Calculated properties

We ran hybrid DFT (HSE06) on LaMgGeBr (space group No. 166) and found that its calculated energy band gap of an isolated layer is 1.38 eV.
We ran hybrid DFT (HSE06) on IrSBr (space group No. 59) and found that its calculated energy band gap of an isolated layer is 1.33 eV.
When ordered InSe₀.₇₅S₀.₂₅ (space group No. 31) is calculated with hybrid DFT (HSE06), the calculated energy band gap of an isolated layer is 1.89 eV.
When GeTe (space group No. 166) is calculated with hybrid DFT (HSE06), the calculated energy band gap of an isolated layer is 2.35 eV.
We ran r²SCAN+rVV10 on BaCaPdGa (space group No. 160) and found that its calculated energy band gap of an isolated layer is 0.00 eV.